crystal, method, remark, result
Fddd TiSi2(010) on P63/mmc WS2(0001), r2SCAN+rVV10, this method failed a lab check: work of separation, work of separation W_sep 0.38 J/m²
WC (10-11) deposited on Cu2ZnSiS4 (010), r2SCAN+rVV10, this method failed a lab check: work of separation, work of separation W_sep 1.84 J/m²
BaMg2As2 (10-11) deposited on hexagonal MoS2 (0001), r2SCAN+rVV10, -, work of separation W_sep 0.43 J/m²; shortest distance across the interface 2.71 angstrom; interface dipole Δ -0.74 eV
P63/mmc Ta4AlC3(0001) on P63mc AlN(0001)A, r2SCAN+rVV10, this method failed a lab check: work of separation, work of separation W_sep 4.15 J/m²
I-4 Zr3Te(100) on Fm-3m Cu(100), r2SCAN+rVV10, -, work of separation W_sep 2.60 J/m²; shortest distance across the interface 2.50 angstrom; work function difference (film minus the substrate) -1.36 eV
Ta4N5 (001) deposited on AlN (10-10), r2SCAN+rVV10, this method failed a lab check: work of separation, work of separation W_sep 2.01 J/m²
V (110)/Ti-terminated 211 MAX-structured Ti2GaC (0001), r2SCAN+rVV10, -, work of separation W_sep 4.79 J/m²; adhesion energy W_ad (capped at twice the metal's surface energy) 4.79 J/m²; wetting angle 50 deg; interlayer distance at the interface 2.39 angstrom
ZrNi3 (0001) deposited on YMg (111), r2SCAN+rVV10, -, work of separation W_sep 3.29 J/m²; shortest distance across the interface 2.65 angstrom; work function difference (film minus the substrate) 1.89 eV
BaSiF6 (10-10) deposited on RuGe (100), r2SCAN+rVV10, -, work of separation W_sep 0.39 J/m²; shortest distance across the interface 2.27 angstrom; interface dipole Δ -0.24 eV
TiAl (110) deposited on CaZrO3 (010), r2SCAN+rVV10, this method failed a lab check: work of separation, work of separation W_sep 1.87 J/m²
Ni3B (010) deposited on Au (111), r2SCAN+rVV10, -, work of separation W_sep 3.58 J/m²; shortest distance across the interface 2.51 angstrom; work function difference (film minus the substrate) -0.332 eV
LiNbO2 (0001) deposited on TiO2 (101) [I41/amd], r2SCAN+rVV10, -, work of separation W_sep 1.26 J/m²; shortest distance across the interface 1.77 angstrom; interface dipole Δ -3.43 eV
Fm-3m Co2MnGa(100) on Fm-3m MgS(100), r2SCAN+rVV10, this method failed a lab check: work of separation, work of separation W_sep 1.39 J/m²
In (001) deposited on TbHg (100), r2SCAN+rVV10, -, work of separation W_sep 2.28 J/m²; shortest distance across the interface 3.18 angstrom; work function difference (film minus the substrate) 0.602 eV
SnSb2Te4 (0001) deposited on cubic GeTe (111), r2SCAN+rVV10, -, work of separation W_sep 0.49 J/m²; shortest distance across the interface 3.14 angstrom; interface dipole Δ -0.13 eV
Cs (100) deposited on RbCaF3 (100), r2SCAN+rVV10, this method failed a lab check: work of separation, work of separation W_sep 0.270 J/m²
I-42d AgGaTe2(110) on I-42d CdSnAs2(110), r2SCAN+rVV10, -, ideal work of separation 1.05 J/m²; minimum film–substrate interatomic distance 2.41 angstrom; interface dipole Δ 0.03 eV
YPO4 (100) deposited on InN (10-10), r2SCAN+rVV10, -, work of separation W_sep 1.65 J/m²; shortest distance across the interface 2.12 angstrom; interface dipole Δ 0.815 eV
BaSnO3 (110) deposited on CaPtO3 (110), r2SCAN+rVV10, -, work of separation W_sep 2.49 J/m²; shortest distance across the interface 2.01 angstrom; interface dipole Δ -0.25 eV
GaAs (110) deposited on RuAs2 (010), r2SCAN+rVV10, -, work of separation W_sep 1.54 J/m²; shortest distance across the interface 2.46 angstrom; interface dipole Δ -0.02 eV
P4/nmm SnO(001) on I-42m Cu2CdSnS4(001), r2SCAN+rVV10, -, work of separation W_sep 0.55 J/m²; shortest distance across the interface 2.76 angstrom; interface dipole Δ -0.44 eV
Pnma Sb2Se3(100) on I-42d MgGeP2(001), r2SCAN+rVV10, -, work of separation W_sep 0.77 J/m²; shortest distance across the interface 2.31 angstrom; interface dipole Δ 0.20 eV
Fe3Al (100) deposited on Cu (100), r2SCAN+rVV10, -, work of separation W_sep 3.22 J/m²; shortest distance across the interface 2.37 angstrom; work function difference (film minus the substrate) -0.475 eV
P63/mmc RhTe(10-11) on P-3m1 TiSe2(0001), r2SCAN+rVV10, -, work of separation W_sep 0.388 J/m²; shortest distance across the interface 2.47 angstrom; work function difference (film minus the substrate) -0.787 eV
trigonal La2O3 (0001) deposited on TlBr (110), r2SCAN+rVV10, -, work of separation W_sep 0.51 J/m²; shortest distance across the interface 2.53 angstrom; interface dipole Δ -0.27 eV
CuZn (110)/rock salt-structured TiN (001), r2SCAN+rVV10, -, work of separation W_sep 1.64 J/m²; adhesion energy W_ad (capped at twice the metal's surface energy) 1.64 J/m²; wetting angle 88.9 deg; interlayer distance at the interface 2.57 angstrom
Pm-3m NbO(110) on Pm-3m Ca3BiN(110), r2SCAN+rVV10, this method failed a lab check: work of separation, work of separation W_sep 1.82 J/m²
"Ba4Ta2O9 (10-10) deposited on LaLuO3 (100), lattice match 2", r2SCAN+rVV10, -, work of separation W_sep 0.608 J/m²; shortest distance across the interface 2.40 angstrom; interface dipole Δ -1.11 eV
AgAlTe2 (101) deposited on CaSO4 (100), r2SCAN+rVV10, -, work of separation W_sep 0.244 J/m²; shortest distance across the interface 1.93 angstrom; interface dipole Δ 0.562 eV
Y2MoO6 (100) deposited on YTaO4 (001), r2SCAN+rVV10, -, work of separation W_sep 1.85 J/m²; shortest distance across the interface 1.90 angstrom; interface dipole Δ -1.28 eV
CoAl(110) on N-ended TaN(0001) (tungsten carbide structure), r2SCAN+rVV10, -, work of separation W_sep 4.22 J/m²; adhesion energy W_ad (capped at twice the metal's surface energy) 4.22 J/m²; wetting angle 54.7 deg; interlayer distance at the interface 1.32 angstrom
Ni (100) deposited on PtAl (100), r2SCAN+rVV10, -, work of separation W_sep 3.84 J/m²; shortest distance across the interface 2.34 angstrom; work function difference (film minus the substrate) 0.52 eV